GGA-PBE run on rocksalt rubidium fluoride [Fm-3m] finished: unit cell volume = 189.4 Å³, number of atoms in the cell = 8, volume per atom = 23.68 Å³
rVV10 run on monoclinic Bi₃SbS₂Se₄ [Pm] finished: unit cell volume (Z = 1) = 285.2 Å³
GGA-PBEsol run on orthorhombic Ta₂Cr₃CN₄ [Amm2] finished: unit cell volume = 181.7 Å³, number of formula units Z = 2, volume per atom = 9.084 Å³
HSE06 hybrid DFT run on rhombohedral Be₅STe₄ [R3m] finished: unit cell volume (hexagonal axes) = 620.4 Å³, number of atoms in the cell = 30
mBEEF run on cubic Na₃VO₄ (sodium orthovanadate) [P-43m] finished: unit cell volume (8 atoms) = 117.7 Å³, volume per atom = 14.71 Å³
GGA-PBE run on Y10FeTl3 [P63/mmc] finished: unit cell volume (28 atoms) = 801.9 Å³
SevenNet-0 (machine-learned potential) run on monoclinic PtNiGeSi [Pm] finished: unit cell volume = 116.2 Å³, number of formula units Z = 2, volume per atom = 14.52 Å³
r2SCAN meta-GGA run on tetragonal ZrCo₂Si₂ [I4/mmm] finished: unit cell volume (Z = 2) = 132.8 Å³